crystal	symmetry	case	theory	remark	(S²σ/τ)_max at T = 300 K [×10¹⁰ W/(m K² s)]	(S²σ/τ)_max at T = 600 K [×10¹⁰ W/(m K² s)]	(S²σ/τ)_max at T = 900 K [×10¹⁰ W/(m K² s)]
BaPtGe	P213	hole carriers	r2SCAN + spin-orbit coupling	The undoped crystal's own electrons and holes change the coefficient by 10 μV/K or more up to 10²¹ per cm³ at 300 K, up to 10²¹ at 600 K and up to 10²¹ at 900 K, and the second set's often at heavier doping and lower temperature too. Those values hang on the overlap, and on giving electrons and holes the same relaxation time. HSE06 gives these bands no gap	0.34	1.8	4.2
KAlMo2O8	P-3m1	mobile electrons	HSE06 + spin-orbit coupling	The electrons are so heavy that they may hop rather than move in bands, which the calculation assumes	21	23	21